Calculated properties

Crystal	Space group	Method	Result
AlZnNiZr	F-43m, cubic	DFT (r2SCAN)	zirconium 4d density of states at the Fermi energy per eV per zirconium atom 0.55; nickel 3d density of states at the Fermi energy per eV per nickel atom 0.45; zinc 3d density of states at the Fermi energy per eV per zinc atom 0.008; aluminum 3p density of states at the Fermi energy per eV per aluminum atom 0.21
PtCa2P	Amm2, orthorhombic	DFT (r2SCAN)	calcium 3d density of states at the Fermi energy per eV per calcium atom 0.51; platinum 5d density of states at the Fermi energy per eV per platinum atom 0.21; phosphorus 3p density of states at the Fermi energy per eV per phosphorus atom 0.36
Ru4V3Mg	P4/mmm, tetragonal	DFT (r2SCAN)	vanadium 3d density of states at the Fermi energy per eV per vanadium atom 1.12; ruthenium 4d density of states at the Fermi energy per eV per ruthenium atom 0.35
Ni2ZnIn2	P-3m1	DFT (r2SCAN)	nickel 3d density of states at the Fermi energy per eV per nickel atom 0.46; zinc 3d density of states at the Fermi energy per eV per zinc atom 0.012; indium 5s density of states at the Fermi energy per eV per indium atom 0.048; indium 5p density of states at the Fermi energy per eV per indium atom 0.30